DFT results

Crystal; Symmetry; Theory; Energy above hull [meV/atom]; Cohesive energy [eV/atom]; States at Fermi level [per eV per atom]; Unenhanced Sommerfeld coefficient [mJ/(mol K²)]; Density [g/cm³]
AgTi6S12; C2/m; DFT-r2SCAN; 0.0; 4.92; 0.36; 16.3; 3.36
CaMgGa2Al; I-4m2; DFT-r2SCAN; 0.0; 3.03; 0.22; 2.55; 3.67